When CGa₂Ni₂Y (P4/mmm) is calculated with PBEsol+DMFT, the γ is 6.024 mJ/(mol K²).